Computed values

According to LDA, MgCN2 (R-3m) (-1% uniaxial strain along [11-20]) has an energy relative to the unstrained cell of 0.014 meV/atom and a uniaxial stress, positive in tension of -1.194 GPa.
According to r2SCAN, Cd6Zn2SSe7 (P3m1) (+1.5% biaxial strain in the (0001) plane) has an energy relative to the unstrained cell of 3.320 meV/atom and a mean in-plane stress, positive in tension of 1.298 GPa.
According to SevenNet-0 (machine-learned potential), VW8 (I4/mmm) (+1.8% shear strain between [100] and [001]) has an energy relative to the unstrained cell of 0.401 meV/atom and a shear stress of 0.458 GPa.
According to PBEsol, Hf2GeSiO8 (I-4) (+1% biaxial strain in the (001) plane) has an energy relative to the unstrained cell of 2.929 meV/atom and a mean in-plane stress, positive in tension of 4.973 GPa.
At the r2SCAN level, InGa3BP5 (R3m) (-0.75% biaxial strain in the (11-20) plane) shows an energy relative to the unstrained cell of 1.384 meV/atom and a mean in-plane stress, positive in tension of -1.476 GPa.
At the rev-vdW-DF2 level, HfS3 (P2_1/m) (-4.5% uniaxial strain along [010], other dimensions held) shows an energy relative to the unstrained cell of 22.61 meV/atom and a uniaxial stress, positive in tension of -8.155 GPa.
According to MS1, CsPbInCl6 (P312) (-0.8% uniaxial strain along [11-20]) has an energy relative to the unstrained cell of 0.085 meV/atom and a uniaxial stress, positive in tension of -0.072 GPa.
At the PBEsol level, MnGa4 (Im-3m) (+1% biaxial strain in the (110) plane) (remark: not the ground state) shows an energy relative to the unstrained cell of 2.228 meV/atom and a mean in-plane stress, positive in tension of 2.123 GPa.
At the PET-MAD-S 1.6 (machine-learned potential) level, A15 V3Si (Pm-3n) (-3% uniaxial strain along [110]) shows an energy relative to the unstrained cell of 8.198 meV/atom and a uniaxial stress, positive in tension of -6.816 GPa.
At the r²SCAN+rVV10 level, Sn3O4 (P21/c) (+2% uniaxial strain along [001], other dimensions held) shows an energy relative to the unstrained cell of 2.753 meV/atom and a uniaxial stress, positive in tension of 2.709 GPa.
At the r2SCAN level, B20 RuGe (P213) (+1% uniaxial strain along [110]) shows an energy relative to the unstrained cell of 1.067 meV/atom and a uniaxial stress, positive in tension of 2.377 GPa.
At the PBEsol level, HgBe3S2Se2 (Pmm2) (+0.8% biaxial strain in the (001) plane) shows an energy relative to the unstrained cell of 0.790 meV/atom and a mean in-plane stress, positive in tension of 0.875 GPa.
At the PBEsol level, MgSnP2O8 (C2/m) (-0.5% biaxial strain in the (010) plane) shows an energy relative to the unstrained cell of 0.405 meV/atom and a mean in-plane stress, positive in tension of -0.693 GPa.
At the r2SCAN level, Cu3N (Pm-3m) (+0.8% biaxial strain in the (110) plane) shows an energy relative to the unstrained cell of 0.916 meV/atom and a mean in-plane stress, positive in tension of 1.341 GPa.
At the MACE-MPA-0 (machine-learned potential) level, ordered Sc0.75In0.25N (P4/mmm) (+0.5% uniaxial strain along [001]) shows an energy relative to the unstrained cell of 0.246 meV/atom and a uniaxial stress, positive in tension of 1.308 GPa.
According to PET-MAD-S 1.6 (machine-learned potential), β-cristobalite SiO2 (I-42d) (+1.2% biaxial strain in the (100) plane) has an energy relative to the unstrained cell of 1.269 meV/atom and a mean in-plane stress, positive in tension of 1.196 GPa.
At the PET-OMAD-S (machine-learned potential) level, Co2C (Pnnm) (-2.25% uniaxial strain along [100]) shows an energy relative to the unstrained cell of 2.619 meV/atom and a uniaxial stress, positive in tension of -4.213 GPa.
According to LDA, Pb4CdSTe4 (R-3m) (+1.6% biaxial strain in the (0001) plane) has an energy relative to the unstrained cell of 3.339 meV/atom and a mean in-plane stress, positive in tension of 1.094 GPa.
At the PBEsol level, RbAuF6 (R-3) (+0.5% biaxial strain in the (0001) plane) shows an energy relative to the unstrained cell of -0.215 meV/atom and a mean in-plane stress, positive in tension of 0.166 GPa.
According to PBEsol, ordered Mg0.4Cd0.6Se (I-4m2) (+0.5% biaxial strain in the (001) plane) has an energy relative to the unstrained cell of 0.177 meV/atom and a mean in-plane stress, positive in tension of 0.206 GPa.
At the MACE-MPA-0 (machine-learned potential) level, cubic Mn3Ga (Fm-3m) (+3% biaxial strain in the (111) plane, other dimensions held) shows an energy relative to the unstrained cell of 22.41 meV/atom and a mean in-plane stress, positive in tension of 8.987 GPa.
At the PBEsol level, Mn2CoSi3 (Cmmm) (+3% uniaxial strain along [100]) (remark: doubtful) shows an energy relative to the unstrained cell of 9.035 meV/atom.
According to PET-OMat-S (machine-learned potential), W3Si2 (P4/mbm) (-2% biaxial strain in the (001) plane) has an energy relative to the unstrained cell of 8.760 meV/atom and a mean in-plane stress, positive in tension of -4.903 GPa.
According to MACE-MPA-0 (machine-learned potential), HfV2Rh9 (P-3m1) (+1.6% biaxial strain in the (0001) plane, other dimensions held) has an energy relative to the unstrained cell of 12.73 meV/atom and a mean in-plane stress, positive in tension of 8.433 GPa.
According to PBEsol+D3, SrSnO3 (Cmcm) (-0.8% uniaxial strain along [100]) has an energy relative to the unstrained cell of 0.814 meV/atom and a uniaxial stress, positive in tension of -2.357 GPa.
According to PBEsol, ZrMo2O8 (Pmn21) (+2% uniaxial strain along [001], other dimensions held) has an energy relative to the unstrained cell of 2.362 meV/atom and a uniaxial stress, positive in tension of 1.958 GPa.
At the PET-MAD-S 1.6+D3(BJ) (machine-learned potential) level, Bi2OS2 (P4/nmm) (-2.25% biaxial strain in the (001) plane) shows an energy relative to the unstrained cell of 12.62 meV/atom and a mean in-plane stress, positive in tension of -4.210 GPa.
At the r2SCAN level, InScZnO4 (R3m) (+2% biaxial strain in the (0001) plane, other dimensions held) shows an energy relative to the unstrained cell of 11.94 meV/atom and a mean in-plane stress, positive in tension of 7.491 GPa.
According to SevenNet-l3i5 (machine-learned potential), Tl3TeBr (C2/m) (-1.5% biaxial strain in the (100) plane) has an energy relative to the unstrained cell of 0.831 meV/atom and a mean in-plane stress, positive in tension of -0.231 GPa.
At the r2SCAN level, cubic TiS2 (Fd-3m) (-2.4% uniaxial strain along [001], other dimensions held) shows an energy relative to the unstrained cell of 3.697 meV/atom and a uniaxial stress, positive in tension of -2.197 GPa.
According to PET-OMat-S (machine-learned potential), ordered CdS0.6Te0.4 (Imm2) (+0.75% biaxial strain in the (010) plane) has an energy relative to the unstrained cell of 0.820 meV/atom and a mean in-plane stress, positive in tension of 0.575 GPa.
At the r2SCAN level, InAl2N3 (I-4m2) (+1% biaxial strain in the (001) plane, other dimensions held) shows an energy relative to the unstrained cell of 2.746 meV/atom and a mean in-plane stress, positive in tension of 3.922 GPa.